Simulation summary

1. MgZrI$_{6}$ [P$\bar{3}$1c]: r2SCAN+rVV10 magnetization M 0.0 μB per atom
2. La$_{3}$Mn$_{2}$Sb$_{3}$O$_{14}$ [R$\bar{3}$m]: r2SCAN + spin-orbit coupling magnetic anisotropy constant K 0.047 MJ/m³, E$_{MCA}$ 0.043 meV per magnetic atom
3. BaSiF$_{6}$ [Fm$\bar{3}$m]: HSE06+BSE E$_{b}$^exc of the direct-exciton ground state 2.041 eV, refractive index at 589 nm including excitonic effects 1.384
4. RuPd$_{12}$Pt$_{3}$ [P4/mmm]: DFT-r2SCAN ΔH$_{f}$ 0.0 eV per atom
5. Hf$_{2}$S [P6$_{3}$/mmc], (0001) slab, outermost layer a half-occupied layer of S, subsurface Hf: DFT-r2SCAN E$_{vac}$ − E$_{F}$ 4.9 eV
6. NaLi$_{2}$CrO$_{4}$ [I$\bar{4}$2m], (100) slab, slab thickness = 10.0 Å: WC density of electronic states g(E) within roughly 0.2 eV on either side of the Fermi level 0.372 states/eV per atom, DOS spin polarization near E$_{F}$ 100 %, maximum site-projected spin moment 0.968 μ_B
7. ordered SnS$_{0.5}$Se$_{1.5}$ [R$\bar{3}$m], 2D sheet, thickness 1 layer: HSE06+D3 theoretical minimum direct energy gap 1.628 eV
8. LiBi$_{2}$PaO$_{6}$ [P2$_{1}$/c]: DFT-r2SCAN Bi NQCC (absolute value) 477 MHz, highest Bi NQR frequency 77.6 MHz, EFG V$_{zz}$ (Pa) 41.9 ×10²¹ V/m², asymmetry parameter of the electric field gradient at Pa 0.63
9. Ti$_{6}$SiTe$_{2}$ [P$\bar{6}$2m]: DFT-r2SCAN ΔH$_{f}$ -0.6 eV per atom
10. Cu$_{6}$SnO$_{8}$ [Fm$\bar{3}$m]: DFT-r2SCAN maximum phonon wavenumber 622 1/cm, maximum ω$_{LO}$(Γ) 622 1/cm, mean vibrational frequency 351 1/cm, Debye temperature from the mean phonon frequency 673 K, maximum phonon gap 0 1/cm, zero-point vibrational energy 65.3 meV/atom
11. Rh$_{2}$Zn$_{5}$ [R$\bar{3}$m]: DFT-r2SCAN ε″ (interband, 3 eV) 11, ε″ (interband, 5 eV) 9.3
12. Mg8Ag6Sn [R-3], (0001) surface, 11.2 Å film: optPBE-vdW theoretical band-gap energy 0.0 eV